1. Ti5MoCN5 (space group P3m1): DFT-HSE06 volume of the conventional unit cell (12 atoms) 113.9 Å³, volume per atom 9.494 Å³